DFT results

When ordered SrMg₂.₅Zn₁.₅ [Cmc2₁] is calculated with r²SCAN, the energy above hull is 51 meV/atom, the cohesive energy is 1.76 eV/atom, the states at Fermi level is 0.59 per eV per atom, the unenhanced Sommerfeld coefficient is 7.00 mJ/(mol K²) and the density is 3.31 g/cm³.

When Na₃Sr [Immm] is calculated with r²SCAN, the energy above hull is 49 meV/atom, the cohesive energy is 1.21 eV/atom, the states at Fermi level is 0.67 per eV per atom, the unenhanced Sommerfeld coefficient is 6.28 mJ/(mol K²) and the density is 1.50 g/cm³.

When Ba2SrPd2 [P4/mbm] is calculated with r²SCAN, the energy above hull is 43 meV/atom, the cohesive energy is 3.29 eV/atom, the states at Fermi level is 0.29 per eV per atom, the unenhanced Sommerfeld coefficient is 3.45 mJ/(mol K²) and the density is 5.75 g/cm³.

We ran r²SCAN on LaCu₂AlGe [P4/nmm] and found that its energy above hull is 22 meV/atom, its cohesive energy is 4.40 eV/atom, its states at Fermi level is 0.39 per eV per atom, its unenhanced Sommerfeld coefficient is 4.60 mJ/(mol K²) and its density is 6.65 g/cm³.